First-principles data

Calculations on ordered InSb0.25P0.75 (P-43m, no. 215) with DFT-r2SCAN yield a conventional cell volume (8 atoms) of 222.4 Å³ and a volume per atom of 27.80 Å³.
With r2SCAN+rVV10, we obtain for iridarsenite (IrAs2) a conventional cell volume (Z = 4) of 209.9 Å³ and a volume per atom of 17.49 Å³.
With SevenNet-0 (machine-learned potential), we obtain for La2Al3Sn (Pmm2, no. 25) a conventional cell volume of 156.7 Å³ and a number of formula units Z of 1.
Calculations on BiSbC3H6Te2Cl2 (Pm, no. 6) with rev-vdW-DF2 yield a conventional cell volume (Z = 2) of 550.5 Å³.
With PBE+D3(BJ), we obtain for 2H-TaS2 a conventional cell volume of 110.7 Å³ and a number of formula units Z of 2.
With MACE-MPA-0 (machine-learned potential), we obtain for ZrW2CrN2 (P4mm, no. 99) a conventional cell volume of 72.76 Å³ and a number of atoms in the cell of 6.
Calculations on Li2Si (R-3m, no. 166) with DFT-r2SCAN yield a conventional cell volume (hexagonal axes) of 301.9 Å³ and a number of formula units Z of 6.
With r2SCAN+rVV10, we obtain for CsVSe2 (I4122) a conventional cell volume (32 atoms) of 1181 Å³ and a volume per atom of 36.92 Å³.
Calculations on LaZrBO5 (C2/c, no. 15) with DFT-PBE yield a conventional cell volume (32 atoms) of 399.0 Å³ and a volume per atom of 12.47 Å³.
With r2SCAN-L, we obtain for Ba2SbAsO6 (Fm-3m, no. 225) a conventional cell volume (40 atoms) of 564.4 Å³.
With MACE-MPA-0 (machine-learned potential), we obtain for Fe3Ge (Pm-3n) a conventional cell volume of 97.48 Å³ and a number of formula units Z of 2.
With r2SCAN+U, we obtain for BaFeSi2O6 (I4/m, no. 87) a conventional cell volume of 572.4 Å³ and a number of formula units Z of 4.
Calculations on Gd7TmV8F48 (Fm-3m) with r2SCAN+U yield a conventional cell volume of 4562 Å³ and a number of atoms in the cell of 256.
Calculations on MgB2O4 (I-4, no. 82) with DFT-PBE yield a conventional cell volume of 119.0 Å³ and a number of formula units Z of 2.
With DFT-PBEsol, we obtain for Ba2GeTe5 (Cm, no. 8) a conventional cell volume of 572.4 Å³, a number of atoms in the cell of 16 and a volume per atom of 35.77 Å³.
With DFT-PBEsol, we obtain for La2Ag2ZnHgGa4 (C222) a conventional cell volume of 407.1 Å³ and a number of formula units Z of 2.
Calculations on Rb3PrNd2S6 (C2/m, no. 12) with r2SCAN+rVV10 yield a conventional cell volume (24 atoms) of 701.3 Å³.
With DFT-PBEsol, we obtain for Zr2AuC (Cmcm, no. 63) a conventional cell volume of 259.3 Å³, a number of formula units Z of 4 and a volume per atom of 16.21 Å³.
With DFT-r2SCAN, we obtain for NaCuFe2O4 (C2) a conventional cell volume of 438.1 Å³ and a number of atoms in the cell of 32.
With DFT-r2SCAN, we obtain for K2BiWO4(PO4) (Ibca) a conventional cell volume (Z = 8) of 1741 Å³ and a volume per atom of 16.74 Å³.
Calculations on Zr4FeZn3 (Im-3m, no. 229) with DFT-r2SCAN yield a conventional cell volume of 288.2 Å³, a number of formula units Z of 2 and a volume per atom of 18.01 Å³.
With WC, we obtain for B20 PtAl (P213) a conventional cell volume (Z = 4) of 115.8 Å³.
With DFT-r2SCAN, we obtain for Co3P2O8 (P-1, no. 2) a conventional cell volume of 145.5 Å³ and a number of formula units Z of 1.
Calculations on Ir3Zn (Cmmm) with DFT-r2SCAN yield a conventional cell volume (Z = 2) of 112.4 Å³.
Calculations on BeZnO2 (I-42d) with DFT-r2SCAN yield a conventional cell volume of 144.2 Å³ and a number of atoms in the cell of 16.
Calculations on MgCdSe2 (P3m1, no. 156) with DFT (LDA) yield a conventional cell volume of 107.6 Å³ and a number of formula units Z of 1.
Calculations on Zr2Ru3PtSi3 (Amm2, no. 38) with DFT-r2SCAN yield a conventional cell volume of 272.3 Å³, a number of atoms in the cell of 18 and a volume per atom of 15.13 Å³.
Calculations on Cu2InAlTe4 (I-4, no. 82) with PBE+D3 yield a conventional cell volume of 463.0 Å³, a number of formula units Z of 2 and a volume per atom of 28.94 Å³.
With PET-OMat-S (machine-learned potential), we obtain for CaZnPH (Cmc21, no. 36) a conventional cell volume of 270.3 Å³ and a number of atoms in the cell of 16.
With optB88-vdW, we obtain for CaIrGaAl (R3m, no. 160) a conventional cell volume (hexagonal axes, 12 atoms) of 251.3 Å³.
Calculations on LiBC2 (Cmcm, no. 63) with DFT-r2SCAN yield a conventional cell volume (Z = 8) of 262.1 Å³.
Calculations on Na2CrSnI6 (R3) with MACE-MPA-0 (machine-learned potential) yield a conventional cell volume (hexagonal axes) of 1131 Å³ and a number of atoms in the cell of 30.